Calculated properties

GaB3N2P2, freestanding sheet, in-plane uniaxial ε = -1%, ⊥ shortest lattice translation by HSEsol => calculated VBM–CBM gap 2.55 eV
ScCuHf2N4 (Cmcm) by HSE06 => calculated VBM–CBM gap 1.08 eV
Sr5PbTe6 (P-31m) by r2SCAN => calculated VBM–CBM gap 2.42 eV
AuSn (R-3m) by PBEsol => calculated VBM–CBM gap 0.00 eV [expt.: AuSn (B8_1, P63/mmc): band gap 0 eV (a metal, no gap)]
Al3BeLiSi33C36 (Cm) by r2SCANh => calculated VBM–CBM gap 3.05 eV
AlMnBiO5 (Pbam) by HSE06 => calculated VBM–CBM gap 2.14 eV
CrPdTe3 (R-3) by HSE06 => calculated VBM–CBM gap 0.00 eV
SnSiSe3 (P-31m) by HSE06 => calculated VBM–CBM gap 0.00 eV